Calculated properties

GGA-PBEsol predicts that W₁₂TaMo (P1̄, No. 2) has a unit cell volume of 220.8 Å³, a number of atoms in the cell of 14 and a volume per atom of 15.77 Å³. r²SCAN predicts that NaCd₂SbTe (P3̄m1, No. 164) has a unit cell volume (Z = 2) of 303.6 Å³.